DFT results

tetragonal Ga2SbS4 (I4/m) by r2SCAN+rVV10 → total spin moment per formula unit 0.00 μB
cubic In2SnS4 (Fd-3m) by r2SCAN → magnetic moment 0.00 μB per formula unit
orthorhombic ScTi5Co6 (Immm) by r2SCAN+rVV10 → net moment per formula unit 4.63 μB
monoclinic CuZnF4 (C2/c) by r2SCAN → magnetic moment 0.00 μB per formula unit
orthorhombic Ti3Co5Al4 (Pmm2) by TASK (remark: doubtful; another spin order may be lower) → total magnetic moment 2.03 μB per formula unit
rhombohedral LuBi3O6 (R-3) by r2SCAN → total magnetic moment per formula unit 0.00 μB
orthorhombic FeCoNi4 (Pmm2) by HSE06 (remark: another spin order may be lower) → magnetic moment per formula unit 8.42 μB
hexagonal Cs3Al2F9 (P-6m2) by r2SCAN → total magnetic moment 0.00 μB per formula unit
orthorhombic Sc5NiTe2 (Pbam) by r2SCAN → magnetic moment 0.00 μB per formula unit
LiNiO2 (C2/c) by r2SCAN+U → magnetic moment 0.00 μB per formula unit
cubic CrCd3 (Pm-3m) by PBEsol (remark: not the ground state) → total magnetic moment 3.72 μB/formula unit
rhombohedral FeCuSbAsSe6 (R3) by PBEsol (remark: another spin order may be lower) → magnetic moment 1.01 μB/formula unit
trigonal VSnPtSe6 (P3m1) by LDA (remark: another spin order may be lower) → magnetic moment 1.23 μB/formula unit
rhombohedral nickel phosphorus triselenide (R-3) by r2SCAN+D3(BJ) (remark: not the ground state) → magnetic moment 2.0 μB per formula unit
rhombohedral MoAsF6 (R-3) by MGGAC (remark: another spin order may be lower) → total spin moment 3.00 μB per formula unit
orthorhombic TaV2AsO8 (Imm2) by r2SCAN → total magnetic moment 0.00 μB per formula unit
tetragonal Ac2SbN (P4/nmm) by r2SCAN+rVV10 → total spin moment 0.00 μB/formula unit
cubic NbOsSb (F-43m) by r2SCAN → total magnetic moment 0.00 μB per formula unit
monoclinic Sc5S6 (C2/m) by r2SCAN → magnetic moment 0.00 μB per formula unit
monoclinic Na3BP2 (C2/c) by r2SCAN+rVV10 → total magnetic moment 0.00 μB per formula unit
rhombohedral Li2Ti3N4 (R-3m) by r2SCAN → net magnetic moment 0.00 μB/formula unit
MnNi6Cu (P4/mmm) by OFR2 (remark: another spin order may be lower) → total magnetic moment 6.69 μB per formula unit
orthorhombic VMnAl2B2 (Amm2) by LDA (remark: another spin order may be lower) → net magnetic moment per f.u. 0.85 Bohr magnetons
cubic Au7Co (Fm-3m) by PBEsol+SOC (remark: not the ground state) → total magnetic moment 1.74 μB per formula unit
monoclinic V2PAsS6 (Cm) by LDA (remark: another spin order may be lower) → net magnetic moment 3.96 μB/formula unit
tetragonal NbMoGa6 (P4/mmm) by OFR2 → total magnetic moment 0.77 μB/formula unit
L12 ZrRh3 by r2SCAN → magnetic moment per formula unit 0.00 μB
FeGaI6 (Cm) by r2SCAN (remark: another spin order may be lower) → net moment per formula unit 5.00 μB
CuPdS2 (C2/m) by r2SCAN → total magnetic moment 0.00 μB per formula unit
monoclinic CsTi24O6N21 (C2/m) by r2SCAN → net moment per formula unit 0.00 μB
Y3InS6 (Pnnm) by r2SCAN → magnetic moment per formula unit 0.00 μB
orthorhombic LiNiF4 (Cmm2) by r2SCAN+U → net moment 1.67 μB/formula unit